{"formula": "Ca1 F6 Mn2", "sg": "P42/mnm", "xc": "r2SCAN+U", "me* (DOS) [m0]": 0.56, "NC (300 K) [cm^-3]": 1.1e+19, "ΔE to next CB (same spin) [eV]": 1.32, "effective mass (holes) [m0]": 5.6, "effective hole mass for density of states calculations [m0]": 19, "valence band effective density of states Nv at 300 K [cm^-3]": 2e+21}